Calculated properties

Compound, Case, Functional, Remark, Only stable defect charge [e]
CuAu-type InGaAs2, "Si dopant on a Ga site neighboring a Sn dopant on an In site (Si_{Ga}–Sn_{In}), ordered alloy", DFT-HSE06, shallow levels aren't counted, 2